DFT results

r²SCAN predicts that ZrMn2B4 [Imm2] has an average distance from Mn to its 6 nearest neighbors of 2.274 angstrom.